Within DFT-r2SCAN, the (010) surface of Ba3Pt2O7 (Cc) (ending in BaO over BaPt) is found to have a work function of 3.6 eV.